Simulation summary

monoclinic HgAgSe [No. 12] / r2SCAN with spin–orbit coupling / r2SCAN band gap with spin-orbit coupling 0.77 eV
InAl5As6 [C222] / PET-OMat-S+D3(BJ) (machine-learned potential) / minimum optical phonon frequency ω_min at the Γ point (imaginary modes negative) 61.29 1/cm / lattice thermal conductivity (κ_xx + κ_yy + κ_zz)/3 at 300 K 22.75 W/mK / isotopically pure lattice thermal conductivity κ_pure at 300 K, averaged over x, y and z 22.79 W/mK
Ti3SnO8 [P2] / r2SCAN / single-axis rms displacement u_rms (Ti, 0 K) 0.039 angstrom / single-axis rms displacement u_rms (Sn, 0 K) 0.030 angstrom / single-axis rms displacement u_rms (O, 0 K) 0.053 angstrom
triclinic SrLiP3O9 [No. 2] / r2SCAN with spin–orbit coupling / r2SCAN band gap with spin-orbit coupling 6.47 eV
Ag2ZnO4 [I41/a] / r2SCAN / E_above_hull 115 meV atom⁻¹ / cohesive energy per atom 3.10 eV per atom / crystal density 7.08 g/cm3
Li2PbUO6 [R3] / r2SCAN shifted to the HSE06 gap / n(0) 2.20 / optical permittivity ε_opt 4.84 / real part of the complex refractive index at 589 nm 2.30 / Δn(λ → ∞) 0.009 / birefringence at a wavelength of 589 nm 0.005 / Abbe value 15
tetragonal MnPdHf [No. 107] / r2SCAN+rVV10 (remark: not the ground state) / magnetic moment 1.18 μB per atom
orthorhombic GaY2S [No. 63] / r2SCAN / magnetic moment 0.00 μB per atom
tetragonal Zn4MgSTe4 [No. 82] / HSE06 / minimum optical phonon frequency ω_min at the Γ point (imaginary modes negative) 64.12 1/cm
zinc-blende ZnTe, Li_i diffusion, 1+ charge state / HSE06 (remark: this method missed its lab check) / 3D migration barrier 0.34 eV
Eu3Ga4Ge6 [C2/m] / r2SCAN / magnetic moment 1.61 μB per atom
monoclinic NaH4AsO5 [No. 11], Si_As center, 1 in 4 / DD-RSH-CAM (remark: doubtful) / calculated maximum bandgap in the neighbourhood of the Fermi energy 7.336 eV
orthorhombic barium tungstate (BaWO4) [No. 63] / r2SCAN / volume 14.2 Å³ per atom
rhombohedral Zr4O [No. 148], (10-11) surface plane, terminated by half a plane of O, with Zr, Zr, Zr and O beneath / r2SCAN / workfunction 3.19 eV
orthorhombic In4PdCoSr2 [No. 38] / r2SCAN / first-neighbor distance r(Co–In) 2.73 angstrom / first-neighbor distance r(Pd–In) 2.80 angstrom / first-neighbor distance r(Sr–Pd) 3.13 angstrom / first-neighbor distance r(Sr–Co) 3.17 angstrom
HoAuSn [F-43m] / r2SCAN / maximum longitudinal piezoelectric stress coefficient 0.45 C/m² / maximum longitudinal piezoelectric coefficient d_33* 4.2 pC/N / maximum shear piezoelectric coefficient d 7.3 pC/N / absolute value of the hydrostatic piezoelectric charge coefficient 0.0 pC/N / largest longitudinal open-circuit electric field per unit uniaxial stress 22.9 mV m/N / maximum piezoelectric coupling k² for the thickness mode 0.7 %